Calculated properties

| Formula | Space group | Theory | Result |
|---|---|---|---|
| cubic NaLi₂Sb | Fm-3m | DFT (PBEsol) | conventional cell volume (16 atoms) 310.9 Å³; volume per atom 19.43 Å³ |
| tetragonal Al₄Pb | I4/m | hybrid DFT (HSE06) | unit cell volume 199.7 Å³; number of atoms in the cell 10 |